{"formula": "Ni5Pr", "sg": "P6/mmm", "xc": "PBEsol+DMFT", "electronic heat capacity coefficient γ [mJ/(mol K²)]": 37.008, "observed": "Sommerfeld coefficient 40.02 mJ/(mol K²) (hexagonal)"}
{"formula": "Au2IrSr8", "sg": "C2/m", "xc": "r2SCAN+rVV10", "energy above hull [meV/atom]": 68, "cohesive energy [eV/atom]": 3.11, "states at Fermi level [per eV per atom]": 0.69, "unenhanced Sommerfeld coefficient [mJ/(mol K²)]": 17.8, "density [g/cm³]": 4.60, "formation energy with spin-orbit coupling [eV/atom]": -0.293}
{"formula": "2H-SiC", "sg": "P63mc", "case": "started as wurtzite", "xc": "r²SCAN", "entropy at 298.15 K [J/(mol K)]": 16.304, "observed": "SiC (phase not stated): standard entropy 16.61 J/(mol K) (298.15 K)"}
{"formula": "Se2Ti", "sg": "P6_3mc", "xc": "PBEsol+DMFT", "electronic heat capacity coefficient γ [mJ/(mol K²)]": 2.271}
{"formula": "Y3CuSnS7", "sg": "P63", "xc": "r²SCAN", "vibrational entropy (50 K) [J/(mol K)]": 41, "vibrational entropy (100 K) [J/(mol K)]": 122, "vibrational entropy (200 K) [J/(mol K)]": 269, "vibrational entropy (298 K) [J/(mol K)]": 373, "vibrational entropy (600 K) [J/(mol K)]": 572, "vibrational entropy (1000 K) [J/(mol K)]": 722}
{"formula": "ZrVAs", "sg": "I4/mmm", "xc": "r²SCAN", "energy above hull [meV/atom]": 0.0, "cohesive energy [eV/atom]": 5.39, "states at Fermi level [per eV per atom]": 0.52, "unenhanced Sommerfeld coefficient [mJ/(mol K²)]": 3.66, "density [g/cm³]": 7.14}
{"formula": "As4Sr3", "sg": "Fdd2", "xc": "first-order quasi-harmonic phonons in HSE06 (with r2SCAN's k-mesh correction)", "mean linear thermal expansion at 300 K by HSE06 [10⁻⁶/K]": 16.1, "mean linear thermal expansion from 300 to 1000 K by HSE06 [10⁻⁶/K]": 16.4, "mean Grüneisen parameter at 300 K by HSE06": 1.32, "thermal pressure coefficient at 300 K by HSE06 [MPa/K]": 1.84, "Reuss bulk modulus at 300 K by HSE06 [GPa]": 36.1, "heat capacity at constant pressure at 300 K by HSE06 [J/(mol K)]": 172.2}
{"formula": "Ba2Cu2O6Sb", "sg": "C2/m", "xc": "r2SCAN+U", "energy above hull [meV/atom]": 69, "states at Fermi level [per eV per atom]": 0.33, "unenhanced Sommerfeld coefficient [mJ/(mol K²)]": 8.6, "density [g/cm³]": 6.36, "formation energy with spin-orbit coupling [eV/atom]": -1.909}
{"formula": "BCuNi3Sc", "sg": "P6/mmm", "xc": "r²SCAN", "energy above hull [meV/atom]": 0.0, "cohesive energy [eV/atom]": 5.12, "states at Fermi level [per eV per atom]": 0.47, "unenhanced Sommerfeld coefficient [mJ/(mol K²)]": 6.60, "density [g/cm³]": 7.00}
{"formula": "Hf2InMo", "sg": "Fm-3m", "case": "double counting: fixed, bands: pbesol, kelvin: 600", "xc": "PBEsol+DMFT at 600 K with a fixed double counting", "magnetic ions' share of the states at the poorer edge of the gap by DMFT, taken as 0 if there is no gap or a wide band sets it [%]": 0.00, "electronic heat capacity coefficient by DMFT [mJ/(mol K²)]": 5.32}
{"formula": "PtAuNiGa", "sg": "P4/nmm", "xc": "PBEsol+DMFT", "electronic heat capacity coefficient γ [mJ/(mol K²)]": 5.680}
{"formula": "Fe6SbSr", "sg": "P-1", "xc": "PET-OMat, harmonic, at constant volume, on a structure that the potential relaxed and DFT didn't", "harmonic heat capacity at 298 K by a learned potential [J/(mol K)]": 185.6}